Calculated properties

Y2IrAl8 (space group P4/mmm) | DFT (r2SCAN) | ρλ product along the least favorable axis 32.1 ×10⁻¹⁶ Ω m²